First-principles data

formula  symmetry  case  functional  result
SbTe  Fm-3m  on the lattice of AsTe  LDA  density of states within about 0.2 eV of the Fermi level 0.504 states/eV per atom; mean Fermi velocity 15.64 10⁵ m/s
AuAs  P-3m1, trigonal  -  rMS-RPBEl  density of states within about 0.2 eV of the Fermi level 0.371 states/eV per atom